HSE06 run on three-coordinate oxygen vacancy neighboring aluminum in the polar HfO2 polymorph at a relative chemical potential Δμ(O) of −2 eV finished: energy depth of the first captured electron = 1.74 eV, first-electron relaxation energy = 1.18 eV, optical ionisation energy of the first captured electron = 2.91 eV, correlation energy U of the defect center = 0.237 eV, Eb = 1.33 eV